{"compound": "OsBa₂H₆", "space_group": "Fm3̄m, no. 225", "method": "DFT-r2SCAN", "Bader charge of H [e]": -0.50}